Calculated properties

## YScInN$_3$ [C2/m]
PET-OMat-S (machine-learned potential) results
unit-cell volume: 316.2 Å³
number of atoms in the cell: 24